MnNi [Cmmm] was studied in PBEsol+DMFT, where its largest long-lived d-shell local moment in the paramagnetic state equals 2.959 μB and its largest unscreened (instantaneous) d-shell local moment equals 3.278 μB.
FeGa4 intermetallic [#229] was studied in PBEsol+DMFT, where its largest long-lived d-shell local moment in the paramagnetic state equals 0.476 μB and its largest unscreened (instantaneous) d-shell local moment equals 1.721 μB.
Ni2GaAl [P4/mmm] was studied in PBEsol+DMFT, where its largest long-lived d-shell local moment in the paramagnetic state equals 0.039 μB, its largest unscreened (instantaneous) d-shell local moment equals 0.942 μB and its quasiparticle mass renormalization equals 1.176.
the palladium tin selenide PdSnSe2 [#166] was studied in PBEsol+DMFT, where its largest long-lived d-shell local moment in the paramagnetic state equals 0.098 μB, its largest unscreened (instantaneous) d-shell local moment equals 0.848 μB and its quasiparticle mass renormalization equals 1.105.
the hafnium titanium cobalt antimonide Hf3Ti3CoSb2 [#189] (keeping the Hf3Zr3CoSb2 lattice) was studied in PBEsol+DMFT, where its largest long-lived d-shell local moment in the paramagnetic state equals 0.297 μB, its largest unscreened (instantaneous) d-shell local moment equals 1.699 μB and its quasiparticle mass renormalization equals 1.254.
Within PBEsol+DMFT, the manganese gallium aluminum nitride Mn4GaAlN2 [#187] is found to have a largest long-lived d-shell local moment in the paramagnetic state of 1.780 μB and a largest unscreened (instantaneous) d-shell local moment of 2.546 μB.
Zr6RuGa2 intermetallic [#189] was studied in PBEsol+DMFT, where its largest long-lived d-shell local moment in the paramagnetic state equals 0.031 μB, its largest unscreened (instantaneous) d-shell local moment equals 1.496 μB and its quasiparticle mass renormalization equals 1.008.
Within PBEsol+DMFT, Ba2Re2Rh2As3P [#5] (4.5 GPa) is found to have a largest long-lived d-shell local moment in the paramagnetic state of 0.037 μB, a largest unscreened (instantaneous) d-shell local moment of 1.144 μB and a quasiparticle mass renormalization of 1.021.
Within PBEsol+DMFT, Co2CuIn2 intermetallic [#139] is found to have a largest long-lived d-shell local moment in the paramagnetic state of 0.994 μB, a largest unscreened (instantaneous) d-shell local moment of 1.613 μB and a quasiparticle mass renormalization of 3.119.
Within PBEsol+DMFT, BaRu2GeAs [I4mm] is found to have a largest long-lived d-shell local moment in the paramagnetic state of 0.071 μB, a largest unscreened (instantaneous) d-shell local moment of 1.449 μB and a quasiparticle mass renormalization of 1.128.
Within PBEsol+DMFT, Ni5Ag4 intermetallic [#139] is found to have a largest long-lived d-shell local moment in the paramagnetic state of 0.423 μB, a largest unscreened (instantaneous) d-shell local moment of 1.019 μB and a quasiparticle mass renormalization of 2.929.
Sn2CrTe2F2 [#115] was studied in PBEsol+DMFT (remark: not the ground state), where its largest long-lived d-shell local moment in the paramagnetic state equals 4.240 μB and its largest unscreened (instantaneous) d-shell local moment equals 4.346 μB.